Task: estimate the r²SCAN result for LaRu2Zn3 (No. 191).
Answer: states at the Fermi level 0.64 per eV per atom

Q: What does r²SCAN give for La5Pd5Ag2 (No. 12)?
A: The states at the Fermi level is 0.61 per eV per atom.

Q: What does r²SCAN give for Mg3Pd2AuGa3 (No. 189)?
A: The states at the Fermi level is 0.29 per eV per atom.

Q: What does r²SCAN give for YMnAu4 (P4/mmm)?
A: The states at the Fermi level is 0.30 per eV per atom.

Task: estimate the r²SCAN result for Co2GaGe2 (No. 15).
Answer: states at the Fermi level 0.28 per eV per atom

Task: estimate the r²SCAN result for Sr5Ag4In (No. 123).
Answer: states at the Fermi level 0.70 per eV per atom

Task: estimate the r²SCAN result for LiScPd2 (No. 123).
Answer: states at the Fermi level 0.33 per eV per atom

Q: What does r²SCAN give for HgMo6S8 Chevrel phase?
A: The states at the Fermi level is 0.55 per eV per atom.

Q: What does r²SCAN give for CoRh2Ir2 (Immm)?
A: The states at the Fermi level is 1.10 per eV per atom.

Task: estimate the r²SCAN result for Ca2Pt2Cu (No. 71).
Answer: states at the Fermi level 0.33 per eV per atom

Task: estimate the r²SCAN result for CaMgAu2Sb2 (No. 6).
Answer: states at the Fermi level 0.054 per eV per atom

Q: What does r²SCAN give for PdPt3Zn7 (No. 63)?
A: The states at the Fermi level is 0.26 per eV per atom.

Task: estimate the r²SCAN result for La2PdAg (No. 38).
Answer: states at the Fermi level 0.98 per eV per atom

Q: What does r²SCAN give for Y4AgZnAl2 (No. 166)?
A: The states at the Fermi level is 0.72 per eV per atom.

Task: estimate the r²SCAN result for Nb2Mo3 (No. 123).
Answer: states at the Fermi level 0.58 per eV per atom

Q: What does r²SCAN give for La2Pt4AgAl3 (No. 115)?
A: The states at the Fermi level is 0.54 per eV per atom.